Computed values

## Cs2NaCrI6 [P-3m1]
PBEsol+DMFT results
largest lasting moment of a d shell in the paramagnet: 3.410 μB
largest instantaneous moment of a d shell: 3.586 μB

## Y5Al2Bi2 [Cmce]
r2SCAN results
volume: 28 Å³/atom

## Y5SiBi4 [I4/m]
r2SCAN+rVV10 results
absorption of a small sphere in water (400 to 700 nm): 13 μm²/μm³
absorption of a small sphere in water (700 to 1350 nm): 9.1 μm²/μm³

## LaTaON2 [Fmmm], p-type carriers
HSE06+SOC results
Seebeck coefficient at 900 K (doping 1e+18 per cm³): 758 μV/K
Seebeck coefficient at 900 K (doping 1e+19 per cm³): 561 μV/K
Seebeck coefficient at 900 K (doping 1e+20 per cm³): 363 μV/K
Seebeck coefficient at 900 K (doping 1e+21 per cm³): 175 μV/K

## C12H13NO3 [P21]
r2SCAN+rVV10 results
energy of formation: -0.2 eV/atom

## ZrTiPdIn [P4mm]
r2SCAN results
nearest neighbours (Ti–Pd): 2.72 Å
nearest neighbours (Zr–Pd): 2.93 Å
nearest neighbours (Ti–In): 3.02 Å

## CaNiGe [I4_1md]
r2SCAN results
reflectance (450 nm): 50 %
reflectance (550 nm): 55 %
reflectance (633 nm): 55 %
reflectance (650 nm): 54 %

## BiNb3Te3 [P6_3/m]
r2SCAN+rVV10 results
elastic constant (C11): 93.1 GPa
elastic constant (C12): 42.3 GPa
elastic constant (C13): 57.8 GPa
elastic constant (C33): 117 GPa
elastic constant (C44): 59.1 GPa

## CoPt(100) deposited on Zr2Se(100)
r2SCAN+rVV10 results
work of separation: 3.60 J/m²
shortest distance across: 2.63 Å
contact potential: 0.848 eV

## Sc2SnTe4 [C2/m]
r2SCAN+rVV10 results
elastic constant (C46): -0.2 GPa

## Zr4C3 [C2/m]
phonons alone in r2SCAN, at 300 K results
mean free path of electrons at 300 K in r2SCAN, with any correction for spin-orbit coupling: 7.6 nm
phonon-limited resistivity at 300 K: 30.08 μΩ cm
lab value: ZrC0.75 (alloy, Fm-3m): resistivity 130.2 μΩ cm (polycrystal, 298 K, pressed and sintered)

## Nd2Zn17 [R-3m]
r2SCAN results
absorption of a small sphere in water (400 to 700 nm): 8.7 μm²/μm³
absorption of a small sphere in water (700 to 1350 nm): 4.2 μm²/μm³

## CrMo2S4 [C2/c]
r2SCAN results
electrons per atom (filled shells, Cr 3d): 4.8
band centre from the Fermi level (filled shells, Cr 3d): -2.71 eV
electrons per atom (filled shells, Mo 4d): 5.2
band centre from the Fermi level (filled shells, Mo 4d): -3.53 eV
electrons per atom (filled shells, S 3p): 4.5
band centre from the Fermi level (filled shells, S 3p): -4.84 eV

## ZnGa2Al [P4/mmm]
r2SCAN results
mean Bader basin volume (Zn): 15.5 Å³
mean Bader basin volume (Ga): 18.2 Å³
mean Bader basin volume (Al): 13.3 Å³

## β-GaSe, uniaxial strain ∥ [0001]: +1%, transverse dimensions constant
HSE06+D3 results
mean distance to the nearest neighbour: 2.455 Å
shortest distance from Ga to its first shell of neighbours: 2.451 Å
longest distance from Ga to its first shell of neighbours: 2.458 Å

## Co2ZnSi [P-6m2], double counting: fixed, bands: pbesol, kelvin: 600
PBEsol+DMFT at 600 K with a fixed double counting results
magnetic ions' share of the states at the poorer edge of the gap by DMFT, taken as 0 if there is no gap or a wide band sets it: 0.00 %

## AlSiS [R-3m]
r2SCAN+rVV10 results
vibrational free energy (50 K): 55 meV/atom
vibrational free energy (100 K): 53 meV/atom
vibrational free energy (200 K): 43 meV/atom
vibrational free energy (298 K): 24 meV/atom
vibrational free energy (600 K): -71 meV/atom
vibrational free energy (1000 K): -255 meV/atom

## Y6PtTe3S2 [C2/m], Cl substituting for S, 1 in 8
r2SCAN results
lattice constant a: 7.224 Å
lattice constant b: 12.49 Å
lattice constant c: 7.407 Å
mean distance from the doped site to its 6 nearest neighbours: 2.989 Å
change in volume per atom: 0.519 %

## BaAg2GeSe3S [P1]
r2SCAN+rVV10 results
electron mass (at 11° from [110]): 0.39 m_e
electron mass (at 12° from [101]): 0.42 m_e
electron mass (at 14° from [1−1−1]): 0.51 m_e

## Y2PtGeRu2O12 [P312], start: r²SCAN
spin-polarised G₀W₀@r2SCAN results
margin from the conduction edge up to the lowest empty d level by G0W0 from r2SCAN: 0.00 eV

## La2Pd4InSn3 [P-4m2], (100) surface, ending in LaPd2Sn2 over LaPd2InSn
r2SCAN results
work function: 4.1 eV

## Mg4SiS6 [Cc]
r2SCAN results
mean Bader charge (Mg): 1.69 e
mean Bader charge (Si): 2.74 e
mean Bader charge (S): -1.58 e

## NaY(CO3)2 [C2/c]
r2SCAN results
field gradient Vzz (Na): -0.74 ×10²¹ V/m²
field gradient's asymmetry (Na): 0.31
quadrupole coupling size (Na): 1.85 MHz
highest NQR line (Na): 0.940 MHz
field gradient Vzz (Y): 5.08 ×10²¹ V/m²
field gradient's asymmetry (Y): 0.04

## MoSbOF9 [P21/c]
r2SCAN and r2SCAN+rVV10 results
electronic permittivity: 2.24
ionic permittivity: 2.32
refractive index: 1.50
birefringence: 0.017
reflectance below the gap: 0.040
electronic polarisability: 11.9 Å³ per formula unit

## (1 1 2) BeSeO4 surface [I-4]
r2SCAN results
surface energy: 0.6 J/m2

## YCuSnSeS2 [Cmcm]
HSE06 results
theoretical band gap: 1.7 eV

## Cu2RhSeS2 [C2/m]
r2SCAN results
states at the Fermi level: 0.59 per eV per atom

## Zn2GaPN4 [I-4], +3% isotropic strain within the (001) plane
r2SCAN results
volume: 11 Å³/atom

## amorphous 56.6SiO2-25.8Al2O3-17.6ZrO2 (mol%)
r2SCAN+rVV10 results
remark: a learned potential made the glass; this method failed its lab check; its conductivities tend to be low
Allen-Feldman thermal conductivity (600 K): 1.13 W/(m K)

## Zr3Co2Ru [P4/mmm]
r2SCAN results
site moments (Co): 1.51 μB

## CsPdTc2O8 [C2/m]
r2SCAN results
field gradient Vzz (Cs): -10.2 ×10²¹ V/m²
field gradient's asymmetry (Cs): 0.41
quadrupole coupling size (Cs): 0.844 MHz
highest NQR line (Cs): 0.178 MHz
field gradient Vzz (Tc): 2.49 ×10²¹ V/m²
field gradient's asymmetry (Tc): 0.13

## SrSi6N8 [Imm2]
r2SCAN results
density: 3.47 g/cm³
energy above competing phases: -4 meV/atom
cohesive energy: 5.84 eV/atom